Simulation summary

DFT-r2SCAN predicts that Si6 Ta1 W2 (C222) has an energy above hull of 55 meV/atom, a cohesive energy of 6.07 eV/atom, a states at Fermi level of 0.21 per eV per atom, an unenhanced Sommerfeld coefficient of 4.59 mJ/(mol K²), a density of 9.68 g/cm³ and a formation energy with spin-orbit coupling of -0.289 eV/atom.
DFT-r2SCAN predicts that Nb6 Pd1 Pt1 (I4/mmm) has an energy above hull of 106 meV/atom, a cohesive energy of 6.28 eV/atom, a states at Fermi level of 1.01 per eV per atom, an unenhanced Sommerfeld coefficient of 19.12 mJ/(mol K²), a density of 10.31 g/cm³ and a formation energy with spin-orbit coupling of -0.232 eV/atom.
DFT-r2SCAN predicts that Ir2 Te3 (Pbcn) has an energy above hull of 48 meV/atom, a cohesive energy of 4.47 eV/atom, a states at Fermi level of 0.07 per eV per atom, an unenhanced Sommerfeld coefficient of 0.80 mJ/(mol K²), a density of 11.33 g/cm³ and a formation energy with spin-orbit coupling of -0.237 eV/atom.
DFT-r2SCAN gives Ir1 Mg1 Sb1 (F-43m) an energy above hull of 12 meV/atom, a cohesive energy of 4.24 eV/atom, a states at Fermi level of 0.57 per eV per atom, an unenhanced Sommerfeld coefficient of 4.02 mJ/(mol K²), a density of 9.35 g/cm³ and a formation energy with spin-orbit coupling of -0.432 eV/atom.
DFT-r2SCAN predicts that Sc3CoPt (P-1) has an energy above hull of 115 meV/atom, a cohesive energy of 5.13 eV/atom, a states at Fermi level of 0.64 per eV per atom, an unenhanced Sommerfeld coefficient of 7.50 mJ/(mol K²), a density of 7.03 g/cm³ and a formation energy with spin-orbit coupling of -0.627 eV/atom.
DFT-r2SCAN predicts that Ba1 Cu3 Ge2 (C2/m) has an energy above hull of 54 meV/atom, a cohesive energy of 3.84 eV/atom, a states at Fermi level of 0.38 per eV per atom, an unenhanced Sommerfeld coefficient of 5.40 mJ/(mol K²) and a density of 6.88 g/cm³.
DFT-r2SCAN gives F9 K1 Rb3 Zn2 (P-3m1) an energy above hull of 11 meV/atom, a cohesive energy of 3.61 eV/atom, a states at Fermi level of 0.27 per eV per atom, an unenhanced Sommerfeld coefficient of 9.4 mJ/(mol K²) and a density of 4.17 g/cm³.
DFT-r2SCAN predicts that Mg4 Pd1 Sr1 (Pmma) has an energy above hull of 3 meV/atom, a cohesive energy of 2.44 eV/atom, a states at Fermi level of 0.52 per eV per atom, an unenhanced Sommerfeld coefficient of 7.32 mJ/(mol K²) and a density of 3.23 g/cm³.
DFT-r2SCAN gives N5 Ti8 (P-4m2) an energy above hull of 44 meV/atom, a cohesive energy of 6.31 eV/atom, a states at Fermi level of 0.49 per eV per atom, an unenhanced Sommerfeld coefficient of 15.2 mJ/(mol K²) and a density of 5.02 g/cm³.
DFT-r2SCAN predicts that In2 Pd3 Sr1 (P6_3/mmc) has an energy above hull of 64 meV/atom, a cohesive energy of 3.80 eV/atom, a states at Fermi level of 0.43 per eV per atom, an unenhanced Sommerfeld coefficient of 6.12 mJ/(mol K²) and a density of 8.31 g/cm³.
DFT-r2SCAN gives Gd1 Pd1 Sn1 (Pnma) an energy above hull of 0.0 meV/atom, a cohesive energy of 4.73 eV/atom, a states at Fermi level of 0.50 per eV per atom, an unenhanced Sommerfeld coefficient of 3.57 mJ/(mol K²), a density of 9.42 g/cm³ and a formation energy with spin-orbit coupling of -0.938 eV/atom.
DFT-r2SCAN predicts that Ga2 Ir3 La1 (P6/mmm) has an energy above hull of 0.0 meV/atom, a cohesive energy of 5.91 eV/atom, a states at Fermi level of 0.56 per eV per atom, an unenhanced Sommerfeld coefficient of 7.92 mJ/(mol K²), a density of 13.4 g/cm³ and a formation energy with spin-orbit coupling of -0.737 eV/atom.
r2SCAN+rVV10 predicts that As2 Ba2 Sn1 (P4/mbm) has an energy above hull of 112 meV/atom, a cohesive energy of 3.81 eV/atom, a states at Fermi level of 0.49 per eV per atom, an unenhanced Sommerfeld coefficient of 5.75 mJ/(mol K²), a density of 5.90 g/cm³ and a formation energy with spin-orbit coupling of -1.001 eV/atom.
DFT-r2SCAN gives Co1 Ir3 V4 (I4/mmm) an energy above hull of 84 meV/atom, a cohesive energy of 6.03 eV/atom, a states at Fermi level of 0.80 per eV per atom, an unenhanced Sommerfeld coefficient of 15.12 mJ/(mol K²), a density of 13.1 g/cm³ and a formation energy with spin-orbit coupling of -0.436 eV/atom.
DFT-r2SCAN predicts that Mg1 N1 Sc2 Y1 (P4/mmm) has an energy above hull of 67 meV/atom, a cohesive energy of 4.59 eV/atom, a states at Fermi level of 0.74 per eV per atom, an unenhanced Sommerfeld coefficient of 8.70 mJ/(mol K²) and a density of 3.61 g/cm³.
DFT-r2SCAN predicts that In1 P1 Sc3 (Pm-3m) has an energy above hull of 106 meV/atom, a cohesive energy of 4.43 eV/atom, a states at Fermi level of 0.44 per eV per atom, an unenhanced Sommerfeld coefficient of 5.20 mJ/(mol K²) and a density of 4.01 g/cm³.